Calculated properties

- NbAlSr$_2$O$_6$ (Fm$\bar{3}$m, No. 225): evGW0 from r2SCAN least direct gap by evGW0 5.43 eV
- NaScO2 (Fd-3m): evGW0 from r2SCAN least direct gap by evGW0 6.89 eV
- Cd(OH)2 (Cm): evGW0 from PBE least direct gap by evGW0 4.27 eV
- Cs$_2$BrCl$_5$ (R$\bar{3}$m, No. 166): evGW0 from r2SCAN least direct gap by evGW0 5.74 eV